Computed values

Within r2SCAN, PdAu₃ (#139) is found to have a net moment of 0.00 μB per atom.

Within PBEsol, MgTiVO₄ (#8) (remark: not the ground state) is found to have a net moment of 0.30 μB per atom.

Within r2SCAN, La₁₂Cu₅In (#71) is found to have a net moment of 0.03 μB per atom.

FeTl2 (I41/amd) was studied in optB88-vdW, where its net moment equals 0.74 μB per atom.